Simulation summary

Task: estimate the r2SCAN result for Zr3Mg in Pmmn.
Answer: cell volume 181.8 Å³, number of atoms in the cell 8 and volume per atom 22.73 Å³

Q: What does r2SCAN+rVV10 give for GeSbAsSe5 in P21/c?
A: The cell volume is 846.1 Å³ and the number of formula units Z is 4.